Calculated properties

Ca₅Si₂N₆ (C2/m), (112̄) surface plane, Ca-terminated, with Ca₂N₂ beneath / r2SCAN / outer atoms move out from slab middle (Ca) -0.14 Å
Sc₆GeSb₂Se₃ (C2/m) / r2SCAN / absorption of a small sphere in water (400 to 700 nm) 15 μm²/μm³ / absorption of a small sphere in water (700 to 1350 nm) 7.6 μm²/μm³
MoTiN₂ (Pmmn), (011) surface plane, Ti-terminated, with 2 N beneath / r2SCAN / outer atoms move out from slab middle (Ti) -0.20 Å
V₅O₉B (Cmc2₁) / r2SCAN+U shifted to the HSE06 gap / calculated onset above band gap 0.03 eV / onset of direct absorption at 10 per μm 2.74 eV / direct absorption at 589 nm 0.00 per μm / efficiency of an ideal solar cell 0.5 μm thick by direct absorption 9.5 %
Fm-3m Au(111) on Fd-3m MgCu2(111) / r2SCAN+rVV10 / work of separation 3.08 J/m² / shortest distance across 2.67 Å / contact potential 0.854 eV
Y4Mg5Ag (C2/m) / r2SCAN / interband ε2 (3 eV) 9.7 / interband ε2 (5 eV) 5.9
TaBi₃O₇ (P1̄), Mn atom occupying a Ta lattice site (MnTa), Wyck. 1b, frac. coords. 0 0 0.5 / r2SCAN with HSE06 band edges (remark: further charges may be stable) / unpaired electrons (charge +1) 1 / unpaired electrons (charge -1) 3 / unpaired electrons (charge -2) 4 / unpaired electrons (charge -3) 5
Ca2Pt3InAl4 (P-4m2) / r2SCAN / states at the Fermi level 0.45 per eV per atom
CaSr₄S₅ (I4/mmm), hole-type charge carriers / HSE06 with spin–orbit coupling / highest power factor over relaxation time (with a coefficient of at least 100 microvolt per K, 300 K) 7.4 ×10¹⁰ W/(m K² s)
B1 magnesium oxide (100) with a tetragonal molybdenum monoboride (001) overlayer / r2SCAN+rVV10 / shortest distance across 2.62 Å / interface dipole 1.36 eV
Ca8InAl2 (Immm) / r2SCAN / plasma frequency 2.01 eV / rms Fermi velocity 3.57 ×10⁵ m/s / resistivity times mean free path 46.2 ×10⁻¹⁶ Ω m² / lowest plasma frequency 1.65 eV / highest plasma frequency 2.23 eV / resistivity times mean free path along best axis 37.7 ×10⁻¹⁶ Ω m²
CaSnO3 (R-3), -1% biaxial strain in the (0001) plane / PBEsol / lowest optical phonon at the zone centre (negative if imaginary) 151.8 cm⁻¹ / mean electronic relative permittivity 3.890 / long-wavelength refractive index (mean over directions) 1.972 / birefringence (extraordinary less ordinary index) -0.083
Cr₂KRb₃Cl₉ (P3̄m1) / r2SCAN+U+rVV10 / hole mass (in the ab plane) 1.6 m_e / hole mass (along c) 2.6 m_e
AlSr₃P₃ (Cmce), temperature: 300 K / r2SCAN+rVV10 / lattice thermal conductivity within one 100 nm grain (a) 1.5 W/(m K) / lattice thermal conductivity within one 100 nm grain (b) 1.5 W/(m K) / lattice thermal conductivity within one 100 nm grain (c) 1.6 W/(m K)
CdC₁₂N₂H₁₀Br₂ (P1̄) / r2SCAN+rVV10 / elastic constant (C24) 30.1 GPa / elastic constant (C25) 6.9 GPa / elastic constant (C26) 8.1 GPa / elastic constant (C34) 23.0 GPa / elastic constant (C35) -0.6 GPa / elastic constant (C36) 6.7 GPa
alpha-ferric oxide / r2SCAN+U with independent particles and r2SCAN+U's gap, where absorption reaches 1 per μm (remark: by direct transitions alone, 0.04 eV above the indirect gap) / photon energy at which absorption reaches 1 per μm 2.48 eV
defect chalcopyrite zinc indium telluride (100) on top of monoclinic alumina(100) / r2SCAN+rVV10 with HSE06 band edges / valence offset (film less substrate) 2.10 eV / conduction offset (film less substrate) -3.09 eV
GeNb₃S₆ (P6₃/mcm) / HSE06 with spin–orbit coupling / undoped Seebeck coefficient (300 K) 10 μV/K / undoped Seebeck coefficient (600 K) 21 μV/K / undoped Seebeck coefficient (900 K) 31 μV/K
I4/mmm Th2N2Te(101) on Fm-3m NaCl(100), fit 2 / r2SCAN+rVV10 with HSE06 band edges / valence offset (film less substrate) 3.76 eV / conduction offset (film less substrate) -0.881 eV
SnBi₃K₃S₈ (R3̄m), 119Sn Mössbauer resonance / r2SCAN+rVV10 / isomer shift against CaSnO3 or SnO2 (Sn) 1.07 mm/s / quadrupole splitting (Sn) -0.09 mm/s / field gradient Vzz (Sn) 1.08 ×10²¹ V/m² / field gradient's asymmetry (Sn) 0.00
SnP2N4 (Cmm2) / r2SCAN / isochoric specific heat at 298 K 0.436 J/(g K)
Ga₂I₃ (P2₁/c) / r2SCAN+rVV10 / elastic constant (C44) 9.0 GPa / elastic constant (C55) 6.6 GPa / elastic constant (C66) 8.6 GPa / elastic constant (C15) -0.9 GPa / elastic constant (C25) -1.9 GPa / elastic constant (C35) 1.6 GPa
SnTiO₄ (Cm), Sb atom occupying a Sn lattice site (SbSn), crystallographic site 2a located at 0.68, 0, 0.65 / r2SCAN with HSE06 band edges / emission width at 300 K (hole capture at charge 0) 0.56 eV
AlAm2TaO6 (I4/m) / r2SCAN / field gradient Vzz (Al) 0.116 ×10²¹ V/m² / field gradient's asymmetry (Al) 0.00 / quadrupole coupling size (Al) 0.411 MHz / highest NQR line (Al) 0.123 MHz / field gradient Vzz (Ta) 0.48 ×10²¹ V/m² / field gradient's asymmetry (Ta) 0.00
calcium metavanadate (CaV₂O₆) (C2/m), neutral vacancy on the Ca sublattice (v_Ca), Ca-rich limit / r2SCAN / formation energy 11.45 eV
PbZnP₂ (I4̄2d), (001) in-plane biaxial strain of +3% / PBEsol / lowest optical phonon at the zone centre (negative if imaginary) 60.86 cm⁻¹
Nb₃Ti₃Zr (P2₁/m) / r2SCAN (remark: With all its spins parallel, the crystal lies 6.5 meV per spin above this order in r2SCAN, which is far less than in the model. So its spins don't follow the model, and none of these values can be relied on) / Neel temperature 70 K / mean field temperature 146 K / Curie Weiss temperature -54 K / magnon bandwidth 125 meV / fastest magnon speed 39 km/s / slowest magnon speed 7.4 km/s
Cr₃Nb₃N (Fd3̄m), (110) surface plane, terminated by 2 Nb, with CrN beneath and, on the other side, Cr-terminated, with Nb₂Cr₃N beneath / r2SCAN / mean surface energy 2.58 J/m² / mean tensile surface stress averaged over directions 0.8 N/m
MoK₃N₃ (Cmcm), (100) surface plane / r2SCAN / surface energy 0.54 J/m²
WBO₄ (I4̄) / r2SCAN+rVV10 / volume 14.7 Å³ per atom
CeCsS₂F (P2₁/m) / r2SCAN+rVV10 shifted to the HSE06 gap / refractive index at 589 nm (at 8° from a) 2.02 / refractive index at 589 nm (nearly perpendicular to the ab plane) 2.28 / refractive index at 589 nm (along b) 2.59
FrLa2CuS4 (Cmcm) / HSE06 / calculated band gap 1.92 eV